We ran r2SCAN+rVV10 on tetragonal Cd$_2$SbI [P4$_1$2$_1$2, no. 92] and found that its density is 4.96 g/cc, its signed distance to the hull of all other phases (positive above) is 77 meV per atom and its crystal binding energy relative to isolated atoms is 1.97 eV atom⁻¹.
We ran r2SCAN on triclinic K$_3$RhO$_3$ [P-1, no. 2] and found that its density is 3.53 g/cc and its crystal binding energy relative to isolated atoms is 3.65 eV atom⁻¹.
When BiAs [R3m] is calculated with vdW-DF-cx, the density is 8.61 g/cc and the Fermi-level density of states is 0.03 per eV per atom.
We ran r2SCAN+rVV10 on rhombohedral Rb$_6$Tl$_8$O$_6$Te [R-3, no. 148] and found that its density is 6.79 g/cc, its signed distance to the hull of all other phases (positive above) is 86 meV per atom and its crystal binding energy relative to isolated atoms is 2.99 eV atom⁻¹.
When monoclinic NaFe(SO$_4$)F [C2/c, no. 15] is calculated with r2SCAN+U, the density is 3.36 g/cc and the signed distance to the hull of all other phases (positive above) is -19 meV per atom.
When monoclinic Rb$_2$CrF$_6$ [C2/m, no. 12] is calculated with r2SCAN+rVV10, the density is 4.13 g/cc and the crystal binding energy relative to isolated atoms is 4.27 eV atom⁻¹.
When orthorhombic NaSCN [Pnma, no. 62] is calculated with r2SCAN, the density is 1.79 g/cc, the signed distance to the hull of all other phases (positive above) is 60 meV per atom and the crystal binding energy relative to isolated atoms is 4.56 eV atom⁻¹. When it is measured, the density is 1.73 g/cm³.
We ran r2SCAN on LiAg2Sn [P4/mmm] and found that its density is 7.78 g/cc, its crystal binding energy relative to isolated atoms is 2.79 eV atom⁻¹ and its Fermi-level density of states is 0.301 per eV per atom.
When TaSbO4F2 [Imma] is calculated with r2SCAN, the density is 4.68 g/cc, the signed distance to the hull of all other phases (positive above) is 97 meV per atom and the crystal binding energy relative to isolated atoms is 5.36 eV atom⁻¹.
When trigonal MgBe$_2$P$_2$ [P-3m1, no. 164] is calculated with LAK, the density is 2.43 g/cc.
We ran PBE on rhombohedral Ce$_2$OsAl$_3$ [R-3m, no. 166] and found that its density is 7.84 g/cc, its signed distance to the hull of all other phases (positive above) is 34 meV per atom, its crystal binding energy relative to isolated atoms is 5.02 eV atom⁻¹ and its Fermi-level density of states is 1.51 per eV per atom.
When Tl3Bi2Se5 [C2/m] is calculated with r2SCAN+rVV10, the density is 8.24 g/cc, the signed distance to the hull of all other phases (positive above) is 35 meV per atom, the crystal binding energy relative to isolated atoms is 3.01 eV atom⁻¹ and the Fermi-level density of states is 0.36 per eV per atom.
When orthorhombic MgNiSb [Pnma, no. 62] is calculated with PBE, the density is 6.07 g/cc, the signed distance to the hull of all other phases (positive above) is 94 meV per atom, the crystal binding energy relative to isolated atoms is 3.29 eV atom⁻¹ and the Fermi-level density of states is 0.49 per eV per atom.
When triclinic Gd$_6$CoCl$_{10}$ [P-1, no. 2] is calculated with r2SCAN+rVV10, the density is 4.81 g/cc, the signed distance to the hull of all other phases (positive above) is -7 meV per atom and the crystal binding energy relative to isolated atoms is 4.75 eV atom⁻¹.
When trigonal Mn$_2$Ga$_2$S$_5$ [P-3m1, no. 164] is calculated with r2SCAN, the density is 3.72 g/cc, the signed distance to the hull of all other phases (positive above) is 25 meV per atom and the crystal binding energy relative to isolated atoms is 3.93 eV atom⁻¹. Measurements on it find a density of 3.73 g/cm³ (trigonal).
When trigonal Sc$_2$O$_2$Se [P-3m1, no. 164] is calculated with r2SCAN, the density is 4.66 g/cc, the signed distance to the hull of all other phases (positive above) is 11 meV per atom and the crystal binding energy relative to isolated atoms is 6.47 eV atom⁻¹.
We ran r2SCAN on Tm2CuO4 [I4/mmm] and found that its density is 9.41 g/cc and its signed distance to the hull of all other phases (positive above) is 54 meV per atom.
We ran r2SCAN+U on triclinic MnSbO$_2$F$_4$ [P1, no. 1] and found that its density is 4.65 g/cc and its signed distance to the hull of all other phases (positive above) is 65 meV per atom.
When spinel LiTi$_2$O$_4$ [Fd-3m, no. 227] is calculated with PBEsol, the density is 3.80 g/cc and the Fermi-level density of states is 0.42 per eV per atom.
We ran r2SCAN on hcp Cd [P63/mmc] and found that its density is 8.44 g/cc, its crystal binding energy relative to isolated atoms is 1.07 eV atom⁻¹ and its Fermi-level density of states is 0.229 per eV per atom. Experiment gives Cd (P63/mmc) a density of 8.69 g/cm³ (hcp, 293 K) and a cohesive energy of 1.16 eV per atom (sublimation energy).
We ran PBE on NbTiN2 [P-3m1] and found that its density is 6.718 g/cc, its ⟨d$_{NN}$⟩ is 2.174 Å, its length of lattice vector a is 2.942 Å, its c-axis lattice parameter is 5.566 Å and its mean bond length at the Ti site for 6-fold coordination is 2.151 Å.
We ran r2SCAN on orthorhombic NaMnPt$_2$O$_6$ [Cmmm, no. 65] and found that its density is 8.34 g/cc, its crystal binding energy relative to isolated atoms is 4.39 eV atom⁻¹ and its Fermi-level density of states is 0.16 per eV per atom.
We ran r2SCAN on Zr5Pb3Sn [P63/mcm] and found that its density is 9.57 g/cc, its signed distance to the hull of all other phases (positive above) is -6 meV per atom, its crystal binding energy relative to isolated atoms is 4.92 eV atom⁻¹ and its Fermi-level density of states is 0.50 per eV per atom.
When CsCl-type RhIn [Pm-3m] is calculated with r2SCAN, the density is 10.99 g/cc, the signed distance to the hull of all other phases (positive above) is -46 meV per atom, the crystal binding energy relative to isolated atoms is 4.44 eV atom⁻¹ and the Fermi-level density of states is 0.64 per eV per atom.
We ran r2SCAN on LuYMgCd [F-43m] and found that its density is 6.46 g/cc, its signed distance to the hull of all other phases (positive above) is 13 meV per atom, its crystal binding energy relative to isolated atoms is 3.02 eV atom⁻¹ and its Fermi-level density of states is 0.88 per eV per atom.
When orthorhombic RbNaTiTe$_3$ [Cmcm, no. 63] is calculated with r2SCAN+rVV10, the density is 3.99 g/cc, the signed distance to the hull of all other phases (positive above) is 53 meV per atom and the crystal binding energy relative to isolated atoms is 3.38 eV atom⁻¹.
When Hg2SnSe4 [I-4] is calculated with r2SCAN+rVV10, the density is 7.05 g/cc, the signed distance to the hull of all other phases (positive above) is 12 meV per atom and the crystal binding energy relative to isolated atoms is 2.57 eV atom⁻¹. As measured, it has a density of 7.03 g/cm³ (thiogallate (defect chalcopyrite)).
We ran r2SCAN+rVV10 on CrTeCl [P3m1] and found that its density is 4.81 g/cc, its signed distance to the hull of all other phases (positive above) is 19 meV per atom and its crystal binding energy relative to isolated atoms is 3.46 eV atom⁻¹.
We ran r2SCAN+rVV10 on LaThI [P63mc] and found that its density is 7.89 g/cc, its signed distance to the hull of all other phases (positive above) is 349 meV per atom, its crystal binding energy relative to isolated atoms is 4.55 eV atom⁻¹ and its Fermi-level density of states is 0.75 per eV per atom.
We ran r2SCAN on cubic BeCl$_2$ [Ia-3d, no. 230] and found that its density is 1.71 g/cc, its signed distance to the hull of all other phases (positive above) is 106 meV per atom and its crystal binding energy relative to isolated atoms is 3.68 eV atom⁻¹. As measured, BeCl2 (orthorhombic, Ibam) has a density of 1.899 g/cm³ (298 K). As measured, BeCl2 (phase not stated) has a cohesive energy of 3.66 eV per atom (heats of formation).
We ran vdW-DF3-opt2 on triclinic NbWO$_3$Br$_5$ [P1, no. 1] and found that its density is 4.75 g/cc and its signed distance to the hull of all other phases (positive above) is 68 meV per atom.
When hexagonal Zr$_5$Si$_3$C [P6$_3$/mcm, no. 193] is calculated with r2SCAN, the density is 5.89 g/cc, the signed distance to the hull of all other phases (positive above) is 27 meV per atom, the crystal binding energy relative to isolated atoms is 6.49 eV atom⁻¹ and the Fermi-level density of states is 0.57 per eV per atom.